DFT results

AuPdZr<sub>4</sub> (space group Cmmm) | r²SCAN | closest Zr–Au contact distance 2.95 Å | closest Zr–Pd contact distance 2.95 Å
Ce(HCO<sub>2</sub>)<sub>3</sub> (space group R3m) | r2SCAN+U | √⟨u_c²⟩ of Ce at 298 K 0.074 Å | √⟨u_⊥c²⟩ of Ce at 298 K 0.079 Å | √⟨u_c²⟩ of H at 298 K 0.124 Å | √⟨u_⊥c²⟩ of H at 298 K 0.250 Å | √⟨u_c²⟩ of C at 298 K 0.093 Å | √⟨u_⊥c²⟩ of C at 298 K 0.122 Å
BiY<sub>5</sub> (space group Cmmm) | r²SCAN | Y 4d orbital occupancy per atom 2.1 | occupied Y 4d band centre relative to E<sub>F</sub> -1.13 eV | Bi 6s orbital occupancy per atom 1.6 | occupied Bi 6s band centre relative to E<sub>F</sub> -11.38 eV | Bi 6p orbital occupancy per atom 3.8 | occupied Bi 6p band centre relative to E<sub>F</sub> -3.14 eV
SiTeS (space group P2<sub>1</sub>/c) | r2SCAN+D4 | D<sub>calc</sub> 3.52 g/cm³ | energy above the convex hull of competing phases 26 meV atom⁻¹
Mg2PtPd3 (space group Cmmm), (100) surface, 6.0 Å film | GGA-PBEsol | γ<sub>surf</sub> 1.72 J/m²
CaBr2·4H2O (space group P-1) | r2SCAN+rVV10 | electron density-of-states effective mass 0.38 m0 | effective conduction band density of states (300 K) 6e+18 cm^-3 | gap to the next-higher conduction band 1.31 eV | hole effective mass m<sub>p</sub>* 2.4 m0 | density-of-states mass m<sub>d</sub>* for holes 4.5 m0 | effective density of states in the valence band at 300 K 2.4e+20 cm^-3
CaBa<sub>2</sub>O<sub>3</sub> (space group Immm) | PBEsol+D3(BJ) | E<sub>f</sub> -2.96 eV/atom
MnAuPd (space group I4mm) | rSCAN (remark: not the ground state) | mean density of states in a window of roughly ±0.2 eV centred on E<sub>F</sub> 0.425 states/eV per atom | mean carrier speed at the Fermi energy 6.174 10⁵ m/s | spin polarisation of the electronic states near the Fermi level -33.21 % | maximum site-projected spin moment 3.936 Bohr magnetons
body-centered tetragonal In | GGA-PBEsol | mean density of states in a window of roughly ±0.4 eV centred on E<sub>F</sub> 0.461 states/eV per atom | C<sub>11</sub> 42.37 GPa | C<sub>12</sub> 47.63 GPa | C<sub>13</sub> 43.04 GPa | C<sub>33</sub> 44.11 GPa | C<sub>44</sub> 8.61 GPa [measured: C11 45.35 GPa (bct, single crystal, 300 K), C12 39.7 GPa (bct, single crystal, 300 K), C13 41.51 GPa (bct, single crystal, 300 K), C33 44.4 GPa (single crystal, 293 K), C44 6.51 GPa (tetragonal, single crystal, 300 K, adiabatic)]
AlGaNP (space group Pmc2<sub>1</sub>) | GGA-PBEsol | Hill shear modulus 65.85 GPa | VRH Young's modulus 167.4 GPa | Poisson's ratio ν<sub>H</sub> in the Hill approximation 0.271 | Vickers hardness H<sub>V</sub> from an empirical formula 9.944 GPa | longitudinal sound speed in the polycrystalline material 7.325 km s⁻¹ | polycrystalline shear wave velocity 4.104 km s⁻¹
AlCr<sub>2</sub>B<sub>2</sub> (space group Cmmm) | r2SCAN with spin–orbit coupling | magnetocrystalline anisotropy coefficient 0.27 MJ/m³ | magnetic anisotropy energy (MAE) 0.039 meV per magnetic atom
Ga<sub>4</sub>PtIr (space group I4<sub>1</sub>/amd) | r²SCAN | Drude plasma energy ħΩ_p 6.39 eV | root-mean-square Fermi velocity 8.04 ×10⁵ m/s | figure of merit ρ<sub>0λ</sub> 10.5 ×10⁻¹⁶ Ω m² | minimum unscreened plasma frequency 6.36 eV | ħω_p (max) 6.40 eV | ρ<sub>0λ</sub> along the best axis 10.1 ×10⁻¹⁶ Ω m²